amorphous TaTiNi (atomic ratio Ta:Ti:Ni = 38:37:25) | r2SCAN (remark: a learned potential made the glass) | KG electrical resistivity at 300 K 165 μΩ cm